First-principles data

r2SCAN predicts that Ga3Co (space group Cmcm) has a reflectivity (450 nm) of 58 %, a reflectivity (550 nm) of 57 %, a reflectivity (633 nm) of 60 % and a reflectivity (650 nm) of 60 %.

r2SCAN gives RbCrUO9N (space group P21/c) a 5f-projected electron count per U site in the occupied bands of 2.6, a barycentre of the filled part of the U 5f band referenced to the valence band edge Ev of -1.53 eV, a 2p-projected electron count per N site in the occupied bands of 1.8, a barycentre of the filled part of the N 2p band referenced to the valence band edge Ev of -7.48 eV, a 2p-projected electron count per O site in the occupied bands of 4.5 and a barycentre of the filled part of the O 2p band referenced to the valence band edge Ev of -2.18 eV.

OFR2 predicts that In5Zr4Mg (space group P4/mmm) has a DOS near EF (about ±0.2 eV) of 0.565 states/eV per atom.

HSE06+SOC gives p-type conduction in Al4InSb5 (space group Imm2) a thermoelectric power at 600 K and a carrier density of 1e+18 cm⁻³ of 517 μV/K, a thermoelectric power at 600 K and a carrier density of 1e+19 cm⁻³ of 323 μV/K, a thermoelectric power at 600 K and a carrier density of 1e+20 cm⁻³ of 153 μV/K and a thermoelectric power at 600 K and a carrier density of 1e+21 cm⁻³ of 46 μV/K.

r2SCAN predicts that PtK2 (space group Fm-3m) (remark: without LO-TO splitting) has a top zone-centre optical mode of 119 cm^-1.

r²SCAN+SOC predicts that n-type conduction in Ca5P3O12F (space group P63/m) has a (S²σ/τ)_max at room temperature of 3.0 ×10¹⁰ W/(m K² s), a (S²σ/τ)_max at T = 600 K of 8.0 ×10¹⁰ W/(m K² s) and a (S²σ/τ)_max at T = 900 K of 13 ×10¹⁰ W/(m K² s).

r2SCAN gives Sr3GeO5 (space group I4cm) an average net Bader charge per Sr atom of 1.60 e, an average net Bader charge per Ge atom of 2.36 e and an average net Bader charge per O atom of -1.43 e.

HSE06 predicts that zircon-type VBiO4 has a CBM effective mass of 1.27 m_0.